formula	symmetry	theory	incompressibility [GPa]
tetragonal Mn-Rh-Pd compound MnRh6Pd	P4/mmm	DFT-r2SCAN	234
monoclinic La6As5P	C2/m	r2SCAN+rVV10	73
orthorhombic zirconium telluride Zr3Te	Amm2	DFT-r2SCAN	86
Sr3Ga4Al2	P-6m2	DFT-r2SCAN	46
tetragonal Sc-Co-In compound Sc2CoIn	P4/mmm	DFT-r2SCAN	85
tetragonal Ni9Ge2Si	P4/mmm	DFT-r2SCAN	223
triclinic CoSiF6·6H2O	P-1	r2SCAN+U+rVV10	18
rhombohedral CuScO2	-	DFT-r2SCAN	149
monoclinic MgSiAsP	Cc	DFT-r2SCAN	72
cubic cesium sodium aluminum fluoride Cs2NaAlF6	Fm-3m	DFT-r2SCAN	44
orthorhombic Sr-Ir compound Sr4Ir	Cmce	r2SCAN+rVV10	17
monoclinic Sc6As2P3S	C2/m	DFT-r2SCAN	100
orthorhombic Mn-Pd-Au compound MnPd3Au2	Cmmm	DFT-r2SCAN	158
Ta2BS	P63/mmc	DFT-r2SCAN	201
CsY2CuTeSe3	Cmcm	r2SCAN+rVV10	47
trigonal hafnium cobalt phosphide HfCo2P2	P-3m1	DFT-PBEsol	197